Ba2LaTaO6 [Pmm2, orthorhombic] was studied in PBEsol, where its conventional cell volume (Z = 1) equals 177.0 Å³.
Within LDA, CaCoO2 [P4/mmm, tetragonal] is found to have a conventional cell volume of 42.95 Å³ and a number of formula units Z of 1.
Within r²SCAN+rVV10, ThMn2Si2 [I4/mmm, tetragonal] is found to have a conventional cell volume (10 atoms) of 174.7 Å³.
LiPdGa2 [Fm-3m, cubic] was studied in MACE-MPA-0 (machine-learned potential), where its conventional cell volume equals 236.2 Å³ and its number of atoms in the cell equals 16.
Within MACE-MPA-0 (machine-learned potential), HgBeP [P6_3/mmc, hexagonal] is found to have a conventional cell volume (Z = 2) of 110.2 Å³ and a volume per atom of 18.37 Å³.
Within r²SCAN+rVV10, Ba2AgBi3 [Pmm2] is found to have a conventional cell volume of 219.5 Å³, a number of formula units Z of 1 and a volume per atom of 36.58 Å³.
Within PET-OMat-S (machine-learned potential), Hf2ZrWC4 [C2/m, monoclinic] is found to have a conventional cell volume of 191.9 Å³ and a number of atoms in the cell of 16.
Within r²SCAN, Sc3VO6 [R-3, rhombohedral] is found to have a conventional cell volume (hexagonal axes, 60 atoms) of 688.2 Å³ and a volume per atom of 11.47 Å³.
Within PBEsol, MoRu [P2_1/m, monoclinic] is found to have a conventional cell volume of 57.75 Å³ and a number of atoms in the cell of 4.
AlBSb2 [R3m, rhombohedral] was studied in r²SCAN, where its conventional cell volume (hexagonal axes) equals 285.9 Å³, its number of formula units Z equals 3 and its volume per atom equals 23.83 Å³.
CoRu2Al2 [Imm2, orthorhombic] was studied in r²SCAN, where its conventional cell volume equals 130.5 Å³ and its number of formula units Z equals 2.
Within r²SCAN, Li2GeAs [R-3m, rhombohedral] is found to have a conventional cell volume (hexagonal axes, Z = 6) of 446.6 Å³.
CdLaAu2Zn2 [P-3m1, trigonal] was studied in r²SCAN, where its conventional cell volume equals 124.3 Å³ and its number of formula units Z equals 1.
Within rev-vdW-DF2, AsTeBr [P6_3mc, hexagonal] is found to have a conventional cell volume (Z = 2) of 173.6 Å³.
TaNb2B4 [Immm, orthorhombic] was studied in r²SCAN, where its conventional cell volume (14 atoms) equals 145.6 Å³.
Within r²SCAN, CsAlSe2 [Ama2, orthorhombic] is found to have a conventional cell volume (Z = 4) of 620.6 Å³ and a volume per atom of 38.79 Å³.